Q: What does r²SCAN+rVV10 give for NbCu4 (R-3m) (remark: doubtful: it includes the strain energy of another functional's geometry)?
A: The energy of formation is 0.2 eV/atom.

Q: What does r²SCAN+rVV10 give for rhombohedral Ba₄HfS₆ (R3̄c, No. 167) (temperature: 600 K)?
A: The frequency below which heat is carried (50%) is 33 cm-1 and the frequency below which heat is carried (90%) is 96 cm-1.

Q: What does r²SCAN give for zircon-type scandium arsenate?
A: The density is 4.41 g/cm³, the energy above competing phases is -117 meV/atom and the cohesive energy is 5.51 eV/atom.

Q: What does PBEsol give for K3Ag2AuF6 (C2/m)?
A: The energy of formation is -1.7 eV/atom.

Q: What does HSE06 give for monoclinic CsCoCrF₆ (C2/m, No. 12)?
A: The sizes of the largest moments within atomic spheres (Co) is 2.64 μB and the sizes of the largest moments within atomic spheres (Cr) is 2.41 μB.

Q: What does r²SCAN give for cubic Ta₃Cu₃N (Fd3̄m, No. 227)?
A: The volume is 13 Å³/atom.

Task: estimate the r²SCAN+rVV10 with HSE06 band edges result for Pm-3m LaPd3(111) on P-62m NaO(0001) (remark: this method failed a lab check: a barrier's change between two metals on one substrate).
Answer: electron barrier 1.68 eV and hole barrier 2.30 eV

Task: estimate the HSE06 result for orthorhombic Cu₂ZnSiSe₂S₂ (Fmm2, No. 42).
Answer: computed least direct gap 1.99 eV and computed band gap with spin-orbit coupling 1.98 eV

Q: What does SevenNet-l3i5+D3(BJ) (machine-learned potential) give for monoclinic ordered Rb₀.₇₅K₀.₂₅GaH (Pm, No. 6)?
A: The energy of formation is -0.2 eV/atom.

Task: estimate the r²SCAN result for rhombohedral Sc₄Ni₂CuAg (R3̄m, No. 166).
Answer: mean Bader basin volume (Sc) 11.3 Å³, mean Bader basin volume (Ni) 22.3 Å³, mean Bader basin volume (Cu) 21.2 Å³ and mean Bader basin volume (Ag) 24.7 Å³

Task: estimate the r²SCAN+rVV10 result for monoclinic KBiGeS₄ (P2₁/c, No. 14) (temperature: 300 K).
Answer: frequency below which heat is carried (50%) 25 cm-1 and frequency below which heat is carried (90%) 127 cm-1

Q: What does r²SCAN+U give for monoclinic Ba₄Mn₃PuO₁₂ (C2/m, No. 12)?
A: The volume is 14 Å³/atom.